DFT results

With r2SCAN, we obtain for PrS3Tm [P21/m, no. 11] a cell volume V (40 atoms) of 920.0 Å³ and a volume per atom of 23.00 Å³.
With r2SCAN, we obtain for MgZr2Tl [Fm-3m] a cell volume V of 353.8 Å³, a number of formula units Z of 4 and a volume per atom of 22.11 Å³.
Calculations on InO3Sc [P63/mmc, no. 194] with SevenNet-0 (machine-learned potential) yield a cell volume V of 132.3 Å³, a number of atoms in the cell of 10 and a volume per atom of 13.23 Å³.
Calculations on HfK2O6Po [Fm-3m, no. 225] with r2SCAN yield a cell volume V (40 atoms) of 550.1 Å³ and a volume per atom of 13.75 Å³.
With PET-OMAD-S (machine-learned potential), we obtain for GaPt2Ti3 [P4/mmm, no. 123] a cell volume V (6 atoms) of 90.02 Å³.
With PBEsol, we obtain for hexagonal diamond silicon a cell volume V (4 atoms) of 80.14 Å³.
With r2SCAN, we obtain for La2IrCu3 [Pmmn] a cell volume V of 251.3 Å³ and a number of atoms in the cell of 12.
With r²SCAN+rVV10, we obtain for As2CdK2Yb [P-4m2, no. 115] a cell volume V of 172.7 Å³ and a number of formula units Z of 1.
With PBEsol, we obtain for AlBi2Sr [P4/mmm, no. 123] a cell volume V of 113.3 Å³ and a number of atoms in the cell of 4.
Calculations on AlInO3 [Pm-3m, no. 221] with MS2 yield a cell volume V (5 atoms) of 49.73 Å³.
Calculations on Cs2Cu2Se4U [C2/m, no. 12] with r²SCAN+rVV10 yield a cell volume V of 494.5 Å³ and a number of formula units Z of 2.
With r2SCAN, we obtain for As2CuLuZn [P3m1, no. 156] a cell volume V of 94.20 Å³, a number of formula units Z of 1 and a volume per atom of 18.84 Å³.
Calculations on CoFeLaP2 [I-4m2, no. 119] with HSE06 yield a cell volume V of 153.7 Å³, a number of formula units Z of 2 and a volume per atom of 15.37 Å³.
Calculations on TiNbNi8Ga2 [P-1] with r²SCAN+rVV10 yield a cell volume V of 141.8 Å³ and a number of atoms in the cell of 12.
Calculations on InMo2NaO8 [I-4, no. 82] with r²SCAN+rVV10 yield a cell volume V (24 atoms) of 281.3 Å³.
Calculations on AgCuLa2 [Fm-3m, no. 225] with r²SCAN+SOC yield a cell volume V (Z = 4) of 417.9 Å³ and a volume per atom of 26.12 Å³.
With r²SCAN+rVV10, we obtain for AgGe2Te3 [P-1, no. 2] a cell volume V of 359.0 Å³, a number of formula units Z of 2 and a volume per atom of 29.92 Å³.
With PET-OMat-S (machine-learned potential), we obtain for CdPbSe2 [R3m, no. 160] a cell volume V (hexagonal axes, Z = 6) of 831.4 Å³.
With r2SCAN, we obtain for MgHg2Te3 [Imm2] a cell volume V (Z = 2) of 417.6 Å³ and a volume per atom of 34.80 Å³.
With PBE, we obtain for Cl3CrRb [C2/c, no. 15] a cell volume V (Z = 8) of 1136 Å³.
Calculations on CsLiO6Ta2 [Fm-3m, no. 225] with MACE-MPA-0 (machine-learned potential) yield a cell volume V of 534.8 Å³ and a number of formula units Z of 4.
With MACE-MPA-0 (machine-learned potential), we obtain for CuO2Sr [Cmmm, no. 65] a cell volume V (8 atoms) of 108.7 Å³.
Calculations on PaON [P4/nmm] with r2SCAN yield a cell volume V (6 atoms) of 78.72 Å³ and a volume per atom of 13.12 Å³.
With PBEsol, we obtain for In8N3As4P [P3m1] a cell volume V (Z = 1) of 362.8 Å³.
Calculations on Ba3Al2Si2 [Immm] with r²SCAN+rVV10 yield a cell volume V (Z = 2) of 436.8 Å³.
With r2SCAN, we obtain for BaLi2Pt [R3m, no. 160] a cell volume V (hexagonal axes, Z = 3) of 294.1 Å³.
Calculations on C4Ta2WZr [C2/m, no. 12] with HISS yield a cell volume V (Z = 2) of 177.2 Å³.
Calculations on B6N7Sc [Fmm2, no. 42] with PET-OMat-S+D3(BJ) (machine-learned potential) yield a cell volume V (Z = 4) of 512.8 Å³.
With PBEsol, we obtain for Cd2AlPO2 [Cmc21] a cell volume V (24 atoms) of 402.0 Å³.
With LDA, we obtain for Br3Cl3Na2Th [P31m, no. 157] a cell volume V of 255.2 Å³ and a number of atoms in the cell of 9.
Calculations on Ba4GaO8Ta [Cmmm, no. 65] with HSE06 yield a cell volume V of 437.1 Å³ and a number of formula units Z of 2.
Calculations on HgInMg4 [Amm2, no. 38] with r2SCAN yield a cell volume V (Z = 2) of 259.1 Å³.